Within DFT (r2SCAN), Mg2NdSi2 (P4/mmm) (remark: 4f moments left out) is found to have a total spin moment per formula unit of 0.00 μB.
Within DFT (PBE), CrRh2Ge (Fm-3m) is found to have a net moment m per formula unit of 3.87 μ_B.
SnGaZnCu4Mn (P4/mmm) was studied in DFT (PBEsol) (remark: another spin order may be lower), where its total magnetic moment equals 3.65 μB per formula unit.
VP2O7 (P-1) was studied in r2SCAN+U, where its magnetic moment per formula unit equals 0.00 μB.
Within DFT (r2SCAN), InAsO4 (P21/c) is found to have a magnetic moment of 0.00 μB per formula unit.
Ti3Te7 (P-3) was studied in r2SCAN+rVV10, where its total spin moment per formula unit equals 0.00 μB.
Mo2VC2 (Cmc21) was studied in DFT (r2SCAN), where its magnetic moment equals 0.00 μB/formula unit.
PrMnCoGe2 (I-4m2) was studied in DFT (r2SCAN) (remark: 4f moments left out), where its total magnetic moment per formula unit equals 0.00 μB.
NaC4 (Immm) was studied in DFT (r2SCAN), where its magnetic moment equals 0.00 μB/formula unit.
RuNiY2 (Pm-3m) was studied in DFT (r2SCAN), where its total spin moment equals 0.0 μB/formula unit.
Within rVV10, Mn3Te4 (R-3m) (remark: another spin order may be lower) is found to have a net moment of 12.42 μB/formula unit.
Within DFT (r2SCAN), Zn2Ba3O5 (P-1) is found to have a total magnetic moment of 0.00 μB/formula unit.
HgCoC4N4Se4 (I-4) was studied in TPSS, where its magnetic moment per formula unit equals 3.00 μB.
Within PBEsol+U, VMgCl6 (R-3) (remark: another spin order may be lower) is found to have a net moment of 1.00 μB/formula unit.
Within DFT (r2SCAN), NiCoNa2O3 (C2/c) is found to have a net moment per formula unit of 0.00 μB.
Within DFT (r2SCAN), MgZrPt4 (F-43m) is found to have a net moment m per formula unit of 0.00 μ_B.